amorphous Fe0.51Co0.17B0.32 was studied in DFT (r2SCAN) (remark: a learned potential made the glass), where its S_vib(300 K) equals 2.63 k_B per atom and its E_ZPE equals 56.4 meV per atom.

Within PBEsol+DMFT, NbO2 (space group Fmm2) is found to have an electronic heat capacity coefficient of 6.684 mJ/(mol K²).

Within DFT (r2SCAN), HfZrTiNi2Pd2As4 (space group Pm) is found to have an E_hull of 30 meV per atom, a crystal binding energy relative to isolated atoms of 4.97 eV atom⁻¹, a N(EF) of 0.16 per eV per atom, an unrenormalized Sommerfeld coefficient γ0 of 4.2 mJ/(mol K²), a mass per unit volume of 8.56 g/cc and a SOC-corrected formation energy of -0.811 eV atom⁻¹.

Within PBEsol+DMFT, V3NbN4 (space group Pmm2) is found to have an electronic heat capacity coefficient of 2.192 mJ/(mol K²).

Within DFT (r2SCAN), Sc5Rh4Au (space group P4/mmm) is found to have an E_hull of 11 meV per atom, a crystal binding energy relative to isolated atoms of 5.55 eV atom⁻¹, a N(EF) of 0.35 per eV per atom, an unrenormalized Sommerfeld coefficient γ0 of 8.2 mJ/(mol K²), a mass per unit volume of 8.08 g/cc and a SOC-corrected formation energy of -1.026 eV atom⁻¹.

Within DFT (r2SCAN), MgCu2Ge (space group Cmcm) is found to have an E_hull of 109 meV per atom, a crystal binding energy relative to isolated atoms of 3.39 eV atom⁻¹, a N(EF) of 0.33 per eV per atom, an unrenormalized Sommerfeld coefficient γ0 of 3.16 mJ/(mol K²) and a mass per unit volume of 6.19 g/cc.

Within PBEsol+DMFT, the (110) face of Ta3Mo (space group Fm-3m) (film thickness 4.6 Å) is found to have an electronic heat capacity coefficient of 14.840 mJ/(mol K²).

Within r2SCAN, harmonic, HfV4O12 (space group P21) is found to have an edge wavenumber ratio ν_high/ν_low for the first gap in the r2SCAN lattice vibration spectrum (1 in the absence of a gap) of 1.05, a zero-point energy (ZPE) calculated with r2SCAN of 75.4 meV per atom and a r2SCAN vibrational entropy at 298 K of 343 J/(mol K).